With r2SCAN+rVV10, we obtain for amorphous Sn78In22 oxide (remark: a learned potential made the glass) a density of 6.495 g/cm³, a Young's modulus of 116.445 GPa, a mean coordination of the cations of 5.794, a mean bond length of 2.085 Å and a formation energy of -1.734 eV/atom. With r2SCAN+rVV10 with HSE06 band edges, we obtain for C_Bi in anti-K2NiF4-type Ca4Bi2O (at the chemical potential limit most favorable to the defect) a formation energy with Fermi level at valence band top (charge 0) of 3.00 eV and a formation energy with Fermi level at valence band top (charge -1) of 3.01 eV. Calculations on ordered ReS1.25Se0.75 (space group Cm) with r2SCAN+D3(BJ) (remark: doubtful: the cells may differ in a second way, such as a distortion that only some of them made, so their differences needn't come from the stated change) yield a density of states within about 0.4 eV of the Fermi level of 0.267 states/eV per atom. Calculations on NZP-type RbTi2(PO4)3 with r2SCAN meta-GGA yield a hole Frohlich coupling of 4.50, a hole polaron binding of 414 meV and a mean longitudinal polar phonon of 86 meV.